Computed values

Ni5Pd3Cu4Sn4 in Pmmm
functional: hybrid DFT (HSE06)
volume of the unit cell: 224.1 Å³
number of formula units Z: 1
volume per atom: 14.01 Å³

TiHfSi4 in P2/c, #13
functional: DFT (PBEsol)
volume of the unit cell: 177.8 Å³
number of atoms in the cell: 12

zinc(II) selenide
functional: DFT (r2SCAN)
volume of the unit cell: 181.9 Å³
number of atoms in the cell: 8

InHf3B2 in P6_3/mmc, #194
functional: DFT (r2SCAN)
volume of the unit cell (Z = 2): 207.5 Å³
volume per atom: 17.29 Å³

Ti6C2N in P42/mnm
functional: DFT (r2SCAN)
volume of the unit cell (Z = 2): 230.9 Å³

TaCs2SI5 in I4mm, #107
functional: rMS-RPBEl
volume of the unit cell (18 atoms): 957.4 Å³

fcc ruthenium metal
functional: DFT (r2SCAN)
volume of the unit cell (4 atoms): 54.25 Å³

V2Ca3SrO8 in Amm2, #38
functional: SevenNet-0 (machine-learned potential)
volume of the unit cell: 357.0 Å³
number of atoms in the cell: 28

BiAl2Ti4 in I4/mmm, #139
functional: DFT (r2SCAN)
volume of the unit cell (28 atoms): 500.9 Å³
volume per atom: 17.89 Å³

HfGeSi4N8 in Pm, #6
functional: DFT (PBEsol)
volume of the unit cell: 165.6 Å³
number of atoms in the cell: 14

Zr2Zn in C2/m
functional: PET-OMat-S (machine-learned potential)
volume of the unit cell: 123.1 Å³
number of atoms in the cell: 6

WTaCuO7 in C2/m, #12
functional: r2SCAN+rVV10
volume of the unit cell (40 atoms): 569.6 Å³

BiK3O4 in Pmn2_1, #31
functional: r2SCAN+rVV10
volume of the unit cell (Z = 2): 355.8 Å³

SbGa3Se4Te2 in Cm, #8
functional: DFT (r2SCAN)
volume of the unit cell (20 atoms): 600.2 Å³
volume per atom: 30.01 Å³

Hg4PbSe2Te3 in I-4m2, #119
functional: N12
volume of the unit cell: 701.5 Å³
number of atoms in the cell: 20
volume per atom: 35.07 Å³

Nb2Zr2CN3 in Cmmm, #65
functional: DFT (PBEsol)
volume of the unit cell (16 atoms): 181.7 Å³